Computed values

With r²SCANh, we obtain for Ag12Ge6Hg6S23Sn [P1, #1] a calculated smallest valence-to-conduction band separation at the same k-point of 1.52 eV and a crystal density of 5.65 g/cc.